Simulation summary

orthorhombic In<sub>4</sub>Se<sub>3</sub>(010) covered by bcc V(100) was studied in r²SCAN+rVV10 (remark: this method failed a lab check: work of separation), where its interface separation energy equals 2.33 J/m^2.
The (010) surface of V3Mn4Al (Pmmm) was studied in r²SCAN+rVV10, where its surface formation energy equals 2.4 J/m^2.